| compound | symmetry | functional | unit cell volume [Å³] | number of formula units Z |
|---|---|---|---|---|
| Ba3V4O13 | C2/c | PBE+D3 | 1352 | 4 |